Calculated properties

Within r2SCAN with HSE06 band edges, the point defect $\mathrm{Mg_{Al}}$ in ordered Ga$_{0.25}$Al$_{0.75}$N (No. 6) (site 1a at 0.5 0 0.33) (remark: further charges may be stable) is found to have a zero phonon line (electron capture at charge 0) of 4.04 eV, a relaxation energy (electron capture at charge 0) of 0.61 eV, a mean phonon energy (electron capture at charge 0) of 72 meV, a lower bound on the Huang Rhys factor (electron capture at charge 0) of 8.5, a classical barrier to nonradiative capture (electron capture at charge 0) of 4.77 eV and an emission peak if radiative (electron capture at charge 0) of 3.43 eV.

The point defect $\mathrm{Tl_{i}}$ in LiTlS (No. 129) was studied in r2SCAN+rVV10 with HSE06 band edges (remark: further charges may be stable), where its zero phonon line (hole capture at charge -1) equals 1.26 eV, its relaxation energy (hole capture at charge -1) equals 0.27 eV, its mean phonon energy (hole capture at charge -1) equals 16 meV, its lower bound on the Huang Rhys factor (hole capture at charge -1) equals 16.3, its classical barrier to nonradiative capture (hole capture at charge -1) equals 0.93 eV and its emission peak if radiative (hole capture at charge -1) equals 1.00 eV.

Within r2SCAN with HSE06 band edges, the point defect $\mathrm{H_{i}}$ in Lu(SeO$_{3}$)F (No. 11) is found to have a zero phonon line (hole capture at charge 0) of 2.78 eV, a relaxation energy (hole capture at charge 0) of 1.82 eV, a mean phonon energy (hole capture at charge 0) of 43 meV, a lower bound on the Huang Rhys factor (hole capture at charge 0) of 42.3, a classical barrier to nonradiative capture (hole capture at charge 0) of 0.13 eV and an emission peak if radiative (hole capture at charge 0) of 0.97 eV.

Within r2SCAN+rVV10 with HSE06 band edges, the point defect $\mathrm{H_{i}}$ in RbPaS$_{3}$ (No. 221) is found to have a zero phonon line (hole capture at charge 0) of 1.61 eV, a relaxation energy (hole capture at charge 0) of 0.31 eV, a mean phonon energy (hole capture at charge 0) of 58 meV, a lower bound on the Huang Rhys factor (hole capture at charge 0) of 5.3, a classical barrier to nonradiative capture (hole capture at charge 0) of 1.38 eV and an emission peak if radiative (hole capture at charge 0) of 1.30 eV.